{"compound": "Sc3Ti4Ge2N10", "space_group": "P-1", "method": "r2SCAN", "unit cell volume (19 atoms) [Å³]": 206.0}
{"compound": "YSc2In2N5", "space_group": "#139", "method": "r2SCAN", "unit cell volume (Z = 2) [Å³]": 253.5}
{"compound": "MgY3C", "space_group": "#221", "method": "PET-OMAD-S (machine-learned potential)", "unit cell volume (5 atoms) [Å³]": 118.9}
{"compound": "CaIrCuZn", "space_group": "R3m", "method": "HSE06", "unit cell volume (hexagonal axes, Z = 3) [Å³]": 236.5}
{"compound": "hcp cobalt", "method": "MEAM (force field)", "unit cell volume (2 atoms) [Å³]": 22.10}
{"compound": "Ac3ONSe2", "space_group": "C2/m", "method": "r2SCAN+rVV10", "unit cell volume [Å³]": 733.0, "number of atoms in the cell": 28, "volume per atom [Å³]": 26.18}
{"compound": "InAlGaN3", "space_group": "#31", "method": "PET-MAD-S 1.6+D3(BJ) (machine-learned potential)", "unit cell volume [Å³]": 146.1, "number of formula units Z": 2}
{"compound": "Pd5PbSi", "space_group": "R3m", "method": "PBEsol", "unit cell volume (hexagonal axes, 21 atoms) [Å³]": 351.1}
{"compound": "InScSeTe2", "space_group": "#166", "method": "optPBE-vdW", "unit cell volume (hexagonal axes, 30 atoms) [Å³]": 909.8}
{"compound": "Co2Zr2TaN5", "space_group": "#12", "method": "r2SCAN", "unit cell volume (20 atoms) [Å³]": 224.2, "volume per atom [Å³]": 11.21}
{"compound": "Ba2IrNiZn6", "space_group": "#166", "method": "PBEsol", "unit cell volume (hexagonal axes, Z = 3) [Å³]": 625.0}
{"compound": "CuNbTe2", "space_group": "#186", "method": "r2SCAN", "unit cell volume (8 atoms) [Å³]": 186.1}
{"compound": "Mg4Rh3Cu", "space_group": "#139", "method": "PBEsol", "unit cell volume (Z = 2) [Å³]": 234.4}
{"compound": "TaPdSe5", "space_group": "#63", "method": "r2SCAN+rVV10", "unit cell volume (Z = 4) [Å³]": 633.1}
{"compound": "HfV2O6", "space_group": "Cm", "method": "r2SCAN+U", "unit cell volume (Z = 2) [Å³]": 201.8}
{"compound": "Cd2OS", "space_group": "#122", "method": "r2SCAN", "unit cell volume [Å³]": 324.3, "number of formula units Z": 4}
{"compound": "Hg4As", "space_group": "R-3m", "method": "PET-OMat-S (machine-learned potential)", "remark": "doubtful: it relaxed to a cell whose proportions differ from the given one's by over 8%", "unit cell volume (hexagonal axes, Z = 3) [Å³]": 387.3}
{"compound": "CuAlTe2 (copper aluminum ditelluride)", "space_group": "#26", "method": "r2SCAN+rVV10", "unit cell volume (Z = 2) [Å³]": 216.2}
{"compound": "Sr2YTaO6 (strontium yttrium tantalate)", "space_group": "#87", "method": "r2SCAN", "unit cell volume (20 atoms) [Å³]": 282.6}
{"compound": "WNi", "space_group": "Pmma", "method": "PET-OMat-S (machine-learned potential)", "unit cell volume [Å³]": 53.37, "number of atoms in the cell": 4, "volume per atom [Å³]": 13.34}
{"compound": "Bi2Sb2S3Te3", "space_group": "#12", "method": "PBE+D3(BJ)", "unit cell volume [Å³]": 578.1, "number of formula units Z": 2}
{"compound": "V4ZnGa3", "space_group": "P-4m2", "method": "PBEsol", "unit cell volume (8 atoms) [Å³]": 108.5, "volume per atom [Å³]": 13.56}
{"compound": "Mn2AgSnS4", "space_group": "#121", "method": "MACE-MPA-0 (machine-learned potential)", "unit cell volume [Å³]": 380.1, "number of atoms in the cell": 16}
{"compound": "In3PBi2", "space_group": "#156", "method": "r2SCAN", "unit cell volume [Å³]": 203.9, "number of formula units Z": 1, "volume per atom [Å³]": 33.99}